Simulation summary

r²SCAN predicts that VMo2 (Cmcm) has a bulk resistivity times mean free path along the axis where the product is largest of 10.6 ×10⁻¹⁶ Ω m².
revTPSS predicts that cubic SrVO3 (+4.5% shear strain between [110] and [001]) (remark: doubtful: the k-mesh, or the interpolation on it, may be too coarse) has an electron spin polarization in an energy window around EF of 20.13 % and a largest on-site spin moment of 0.353 μB.
MACE-MPA-0 (machine-learned potential) predicts that Ti2ZnGa3 (Cmmm) (-1.5% uniaxial strain along [100]) has a cell volume per atom of 15.4 Å3/atom.
r²SCAN predicts that CaY3Pt4Mg2 (C2) has a lowest q = 0 optical phonon frequency ν_opt (minus sign if imaginary) of 63.72 cm-1.
r²SCAN gives TaPt12Sn3 (P4/mmm) a real part of the relative permittivity at 633 nm of 14 and an imaginary part of the dielectric constant at a wavelength of 633 nm of 35.
r²SCAN with HSE06 band edges gives a Sb-on-Te substitution (SbTe) in paratellurite (tellurium dioxide) a (-1/0) defect level above the top of the valence band of 1.22 eV and a (-1/0) defect level below the bottom of the conduction band of 2.94 eV.
r²SCAN+rVV10 predicts that C8H6F3N5O2 (P-1) has a ΔE_hull of 286 meV atom⁻¹, a cohesive energy (E_coh) of 4.93 eV atom⁻¹ and a volumetric mass density of 1.79 g/cm^3.
r²SCAN + spin-orbit coupling gives conduction-band electrons in Zr3Al4C6 (R-3m) (remark: The undoped crystal's own electrons and holes change the coefficient by 10 μV/K or more up to 10²¹ per cm³ at 300 K, up to 10²¹ at 600 K and up to 10²¹ at 900 K, and the second set's often at heavier doping and lower temperature too. Those values, of which some even have their sign reversed, hang on the overlap, and on giving electrons and holes the same relaxation time. r2SCAN can close a real gap. HSE06 gives these bands no gap) a Seebeck coefficient α for a doping density of 1e+18/cm³ at room temperature of 2 μV/K, a Seebeck coefficient α for a doping density of 1e+19/cm³ at room temperature of 2 μV/K, a Seebeck coefficient α for a doping density of 1e+20/cm³ at room temperature of 2 μV/K and a Seebeck coefficient α for a doping density of 1e+21/cm³ at room temperature of -2 μV/K.
MACE-MPA-0 (machine-learned potential) gives Li3AsS3Te (R3m) a lowest q = 0 optical phonon frequency ν_opt (minus sign if imaginary) of 60.66 cm-1.
r²SCAN+U gives CdV2(P2O7)2 (P-1) (at 300 K) a phonon thermal conductivity along the a axis of 2.3 W/(m K), a lattice thermal conductivity κl in the b direction of 2.2 W/(m K) and a κ_lat (c axis) of 1.8 W/(m K).
r²SCAN with HSE06 band edges gives a vacant Pb site (VPb) in PZT 50/50 (R3m) (site 3a at 0 0 0, in the growth that favours it most) (remark: further charges may be stable) a defect formation energy of the +2 charge state for EF at the valence band edge of 2.29 eV, a defect formation energy of the 0 charge state for EF at the valence band edge of 3.58 eV and a defect formation energy of the -2 charge state for EF at the valence band edge of 4.05 eV.
r²SCAN gives CsZnPdF5 (Imma) a principal EFG component Vzz at the Cs site of 8.55 ×10²¹ V/m², a Cs quadrupolar asymmetry parameter ηQ of 0.42, an absolute value of the nuclear quadrupole coupling constant of cesium of 0.709 MHz, a max. NQR freq. (Cs) of 0.149 MHz, a principal EFG component Vzz at the Zn site of -1.85 ×10²¹ V/m² and a Zn quadrupolar asymmetry parameter ηQ of 0.34.
r²SCAN+rVV10 with HSE06 band edges gives a vacant Bi site (VBi) in Ba2MgBiSb (Cmc21) a (+1/+2) defect level above the top of the valence band of 0.27 eV, a (+1/+2) defect level below the bottom of the conduction band of 0.92 eV, a (0/+1) defect level above the top of the valence band of 0.91 eV and a (0/+1) defect level below the bottom of the conduction band of 0.28 eV.
r²SCAN predicts that MgFe2Ni3Sb3 (Imm2) has a shear modulus G of 52 GPa and an elastic modulus of 135 GPa.
r²SCAN predicts that Mg3Au2Zn7 (R-3m) has a reflectivity (450 nm) of 74 %, a reflectivity (550 nm) of 76 %, a reflectivity (633 nm) of 74 % and a reflectivity (650 nm) of 75 %.
r²SCAN predicts that La2Ni3CuGa4 (P-4m2) has an absolute value of the nuclear quadrupole coupling constant of copper of 14.3 MHz and a max. NQR freq. (Cu) of 7.13 MHz.
PBEsol predicts that CoPdGe2Si2 (R-3m) has a lowest q = 0 optical phonon frequency ν_opt (minus sign if imaginary) of 70.16 cm-1, a phonon-limited basal-plane resistivity at room temperature of 18.77 μΩ·cm, a phonon contribution to the c-axis resistivity at room temperature of 29.44 μΩ·cm, a λe-ph of 0.398 and an electron MFP at room temperature of 8.362 nm.
r²SCAN gives BaLa2MgRu (P4/mmm) (remark: metallic, and in good metals electrons carry most of the heat) a Pugh's ductility index (B/G) of 1.99, a longitudinal acoustic velocity of 3.46 km/s, a transverse acoustic velocity of 1.90 km/s, an average sound velocity of 2.11 km/s, a characteristic Debye temperature Θ of 195 K and a κ_min of 0.39 W/(m K).
HSE06 predicts that a Hf-on-Y substitution (HfY) in amorphous Y0.4O0.6 (mean over sites) (remark: this method missed its lab check; a learned potential made the glass; only 3 of 6 sites gave a value) has an E_vert(0→+1) referenced to the valence band maximum of 3.28 eV and an Ec − E_vert(0→+1) of 1.92 eV.
r²SCAN predicts that the (110) face of Th2CN (P4/mmm) has a work function φ of 1.76 eV.
r²SCAN+rVV10 with HSE06 band edges predicts that Al3Sc(111) on SrHfO3(001) (orthorhombic perovskite structure) has a barrier height ΦBn of 1.40 eV.
r²SCAN predicts that the (010) face of VAu5 (Cmmm) (outermost layer 2 Au, subsurface VAu) has a work function φ of 4.94 eV.
r²SCAN+U shifted to the HSE06 gap gives nickel fluosilicate (R-3) a photon energy hν at the 1 per micron onset of direct absorption of 6.61 eV, a calculated offset of the absorption onset above the band gap of 0.22 eV, a photon energy hν at the 10 per micron onset of direct absorption of 7.92 eV, an α_dir(589 nm) of 0.00 per μm and an ideal PCE at 0.5 μm absorber thickness (direct transitions only) of 0.0 %.
r²SCAN+rVV10 predicts that C14H16AlNS2 (P-1) has a calculated band gap Eg of 2.71 eV.
HSE06 + spin-orbit coupling predicts that hole-type charge carriers in Rb2Au3Tl (Pmma) has a Seebeck coefficient α for a doping density of 1e+18/cm³ at 600 K of -7 μV/K, a Seebeck coefficient α for a doping density of 1e+19/cm³ at 600 K of -7 μV/K, a Seebeck coefficient α for a doping density of 1e+20/cm³ at 600 K of -4 μV/K and a Seebeck coefficient α for a doping density of 1e+21/cm³ at 600 K of 7 μV/K.
r²SCAN gives barium hexafluoroiridate(IV) (R-3) a square root of the per-axis mean-square displacement (MSD) of Ba at 0 K of 0.039 Å, a square root of the per-axis mean-square displacement (MSD) of Ir at 0 K of 0.031 Å and a square root of the per-axis mean-square displacement (MSD) of F at 0 K of 0.065 Å.
r²SCAN+rVV10 predicts that C17H19IN2O (P-1) has a conduction-band density-of-states effective mass of 3.3 m_0, an effective density of states for electrons at room temperature of 1.5e+20 per cm³, a CB1–CB2 separation of 0.15 eV, a valence-band hole effective mass of 22 m_0, a density of states effective mass of holes of 13 m_0 and an effective density of states at the valence band edge at room temperature of 1.1e+21 per cm³.
HSE06 predicts that Ti3V5O16 (Cm) has a largest magnitude of the magnetisation integrated over one V-centred atomic sphere of 0.82 μB.
r²SCAN gives SrNi3Ga2 (P6/mmm) a formation energy from the elements of -0.39 eV atom⁻¹.
r²SCAN predicts that Ca6MnN5 (P63/mcm) has a F_vib including zero-point energy at 50 K of 55 meV atom⁻¹, a F_vib including zero-point energy at 100 K of 53 meV atom⁻¹, a F_vib including zero-point energy at 200 K of 43 meV atom⁻¹, a F_vib including zero-point energy at 298 K of 24 meV atom⁻¹, a F_vib including zero-point energy at 600 K of -72 meV atom⁻¹ and a F_vib including zero-point energy at 1000 K of -257 meV atom⁻¹.
r²SCAN gives SnB4S7 (Pmn21) (remark: signs depend on the cell's orientation) an EO coefficient r33 of 3.99 pm/V, an EO coefficient r13 of -0.67 pm/V, an EO coefficient r23 of -0.60 pm/V, an EO coefficient r51 of -0.29 pm/V and an EO coefficient r42 of 0.17 pm/V.
HSE06 predicts that C36H16F10O2 (P-1) has a calculated band gap Eg of 2.42 eV.